{"formula": "Cr2 Fe1 In1 O8", "sg": "C2/m, No. 12", "xc": "r²SCAN+U", "average QTAIM atomic volume of Fe [Å3]": 7.9, "average QTAIM atomic volume of In [Å3]": 11.7, "average QTAIM atomic volume of Cr [Å3]": 7.7, "average QTAIM atomic volume of O [Å3]": 14.7}
{"formula": "Al1 Cr3 Li4 O8", "sg": "P1̄, No. 2", "xc": "r²SCAN+U", "m*_DOS (electrons) [m_0]": 10, "conduction-band effective DOS at 300 K [cm^-3]": 8.3e+20, "energy separation to the next conduction band of the same spin [eV]": 0.00, "effective mass of holes [m_0]": 9.0, "hole DOS effective mass [m_0]": 8.7, "effective density of states in the valence band at 300 K [cm^-3]": 6.4e+20}
{"formula": "Cs4HTeBr", "sg": "I4mm", "xc": "r²SCAN+rVV10", "in-plane (ab) electron effective mass [m_0]": 0.38, "me*[001] [m_0]": 0.67}
{"formula": "CdZn2Te3", "sg": "Cc", "case": "V on Zn's site, site 4a at 0.0 0.25 0.5", "xc": "r²SCAN+rVV10 with HSE06 band edges", "(0/1+) charge transition level above the VBM [eV]": 0.82, "(0/1+) charge transition level below the CBM [eV]": 1.19}
{"formula": "Cu2 Mg2 Sb4 Sr3", "sg": "P3̄m1, No. 164", "case": "holes", "xc": "HSE06 + spin-orbit coupling", "Seebeck coefficient at 900 K and a carrier concentration of 1e+18 cm⁻³ [uV/K]": 202, "Seebeck coefficient at 900 K and a carrier concentration of 1e+19 cm⁻³ [uV/K]": 253, "Seebeck coefficient at 900 K and a carrier concentration of 1e+20 cm⁻³ [uV/K]": 112}
{"formula": "B1 Rh6 Zn2", "sg": "Fm3̄m, No. 225", "xc": "r²SCAN", "elastic constant C11 [GPa]": 302, "elastic constant C12 [GPa]": 184, "elastic constant C44 [GPa]": 88.9}
{"formula": "C₁₃H₁₁ClO₃S", "sg": "P1̄, No. 2", "xc": "r²SCAN+rVV10", "m*_DOS (electrons) [m_0]": 8.2, "conduction-band effective DOS at 300 K [cm^-3]": 5.9e+20, "energy difference between the first and second conduction bands [eV]": 0.05, "effective mass of holes [m_0]": 4.8, "hole DOS effective mass [m_0]": 7.3, "effective density of states in the valence band at 300 K [cm^-3]": 5e+20}
{"formula": "PrBr₃(101̄0)/RbTmS₂(101̄4)", "xc": "r²SCAN+rVV10", "work of separation W_sep [J m⁻²]": 0.328, "shortest interatomic distance across the interface [angstrom]": 2.87, "interface dipole [eV]": 1.34}
{"formula": "O5 Si2 Sr1", "sg": "Cmce, No. 64", "xc": "r²SCAN", "volume per atom [A^3/atom]": 10.2}
{"formula": "Ac2 Au1 Pd2", "sg": "Cmmm, No. 65", "xc": "r²SCAN", "unscreened Drude plasma frequency ħω_p [eV]": 4.31, "smallest principal Drude plasma energy ħω_p [eV]": 4.22, "lowest plasmon excitation energy [eV]": 11.51, "negative of the ratio of the real to the imaginary part of the permittivity at 633 nm": 0.15, "solar absorptivity of the opaque material [%]": 44, "fraction of daylight transmitted by a 10-nm-thick film [%]": 37}
{"formula": "Ge3 Zr1", "sg": "Cmcm, No. 63", "xc": "r²SCAN", "elastic constant C44 [GPa]": 71.3, "elastic constant C55 [GPa]": 91.1, "elastic constant C66 [GPa]": 71.4}
{"formula": "TiAgZnGa", "sg": "Pmmm", "xc": "GGA-PBEsol", "formation energy [eV per atom]": -0.23}